Calculated properties

- tetragonal Ge2HfTaV2 (P4mm, No. 99), Sc_{Hf} defect, 1 out of 4: optPBE-vdW average DOS within approximately ±0.4 eV of the Fermi level 0.490 states/eV per atom